We ran r²SCANh on Al2AuPtPdHf3Sb (P3m1, #156) and found that its unit cell volume (9 atoms) is 183.2 Å³.

When type III GdKP4O12 is calculated with DFT-r2SCAN, the unit cell volume (Z = 2) is 482.0 Å³ and the volume per atom is 13.39 Å³.

We ran PET-OMat-S (machine-learned potential) on zincblende ZnTe and found that its unit cell volume is 236.3 Å³ and its number of formula units Z is 4.

When BaGa2Po4 (I422) is calculated with PET-MAD-S 1.6 (machine-learned potential), the unit cell volume (14 atoms) is 531.8 Å³.

When Po3TeSe8 (P2/m, #10) is calculated with PET-MAD-S 1.6+D3(BJ) (machine-learned potential), the unit cell volume (Z = 1) is 348.0 Å³.

We ran r²SCAN+D3(BJ) on Pt4NbSe8Te2 (P3m1, #156) and found that its unit cell volume is 336.5 Å³ and its number of formula units Z is 1.

We ran DFT-HSE06 on MnBiO3 (R-3, #148) and found that its unit cell volume (hexagonal axes) is 370.8 Å³ and its number of formula units Z is 6.

We ran HSE06+D3 on CsSb4O6I (P6/mmm, #191) and found that its unit cell volume is 271.9 Å³ and its number of atoms in the cell is 12.

When HgKCl3 (Pm-3m, #221) is calculated with DFT (LDA), the unit cell volume (Z = 1) is 137.5 Å³ and the volume per atom is 27.50 Å³.

When post-perovskite MgGeO3 is calculated with DFT-r2SCAN, the unit cell volume is 181.9 Å³ and the number of atoms in the cell is 20.

When Sr2SbBr (P4/mmm, #123) is calculated with DFT-r2SCAN, the unit cell volume (Z = 1) is 144.2 Å³.

We ran DFT-r2SCAN on Hf4C3Bi2 (R-3m) and found that its unit cell volume (hexagonal axes) is 495.2 Å³ and its number of atoms in the cell is 27.

When Sn3Ca2O8 (C2/m, #12) is calculated with DFT-r2SCAN, the unit cell volume is 360.3 Å³, the number of formula units Z is 2 and the volume per atom is 13.86 Å³.

We ran PET-OMAD-S (machine-learned potential) on W2PbSrO8 (I-4, #82) and found that its unit cell volume (24 atoms) is 351.3 Å³ and its volume per atom is 14.64 Å³.

We ran SG4 on Ir2TaSc (Pm, #6) and found that its unit cell volume (Z = 1) is 64.46 Å³ and its volume per atom is 16.11 Å³.

We ran SevenNet-l3i5 (machine-learned potential) on LiEuSF (P4/nmm, #129) and found that its unit cell volume is 139.4 Å³, its number of formula units Z is 2 and its volume per atom is 17.42 Å³.

We ran r²SCAN+U on kieserite-type CoSO4·H2O and found that its unit cell volume (Z = 4) is 354.6 Å³.

We ran DFT-PBEsol on TiHf2SiO8 (I-4m2, #119) and found that its unit cell volume is 272.0 Å³, its number of atoms in the cell is 24 and its volume per atom is 11.33 Å³.

We ran PET-OMat-S (machine-learned potential) on CuPd4 (I4/mmm, #139) and found that its unit cell volume (Z = 2) is 146.4 Å³.

We ran GFN1-xTB (tight binding) on ST12 Si and found that its unit cell volume is 242.6 Å³ and its number of atoms in the cell is 12.

When Ni2GaAl (P4/mmm) is calculated with DFT (LDA), the unit cell volume (4 atoms) is 45.65 Å³.

We ran GFN1-xTB (tight binding) on Ni3CoSi8 (Cmmm, #65) and found that its unit cell volume is 349.0 Å³, its number of atoms in the cell is 24 and its volume per atom is 14.54 Å³.

We ran DFT-PBEsol on TlAuSe (Pmma) and found that its unit cell volume (6 atoms) is 171.1 Å³.

When Pd3Ag2Sn (Cmmm) is calculated with DFT-PBEsol, the unit cell volume (12 atoms) is 192.7 Å³.

We ran r²SCAN+U+rVV10 on Mn3GeBr8 (R-3m, #166) and found that its unit cell volume (hexagonal axes) is 992.2 Å³, its number of atoms in the cell is 36 and its volume per atom is 27.56 Å³.

When CdZn4S5 (I-4) is calculated with r²SCAN+rVV10, the unit cell volume is 407.0 Å³ and the number of formula units Z is 2.

We ran PET-OMat-S (machine-learned potential) on Mg4SeTe3 (Cm, #8) and found that its unit cell volume (16 atoms) is 520.0 Å³ and its volume per atom is 32.50 Å³.

We ran optB86b-vdW on CuLaCsTe3 (Cmcm, #63) and found that its unit cell volume (24 atoms) is 876.0 Å³ and its volume per atom is 36.50 Å³.

When Si4Ge3C (P-43m, #215) is calculated with DFT-PBE, the unit cell volume (8 atoms) is 148.8 Å³.

When Sc3As2Se (P63/mmc) is calculated with PET-OMat-S (machine-learned potential), the unit cell volume is 249.5 Å³, the number of atoms in the cell is 12 and the volume per atom is 20.80 Å³.

When PtFeLaGe2 (I-4m2, #119) is calculated with DFT-PBE, the unit cell volume is 190.7 Å³ and the number of atoms in the cell is 10.

When PbSi7C8 (P3m1) is calculated with DFT (LDA), the unit cell volume (16 atoms) is 176.7 Å³.